Computed values

| Crystal | Space group | Method | Result |
|---|---|---|---|
| trigonal Al₂GaB₃Sb₆ | No. 156 | DFT (PBEsol) | conventional cell volume 276.3 Å³; number of formula units Z 1 |
| half-Heusler TiNiSn | F-43m | vdW-DF3-opt2 | unit cell volume (Z = 4) 206.0 Å³ |
| tetragonal AlTi₂SmN | No. 123 | SevenNet-0 (machine-learned potential) | unit cell volume 86.89 Å³; number of atoms in the cell 5 |
| monoclinic Pb₂STe | No. 6 | DFT (PBEsol) | unit cell volume 123.5 Å³; number of formula units Z 1 |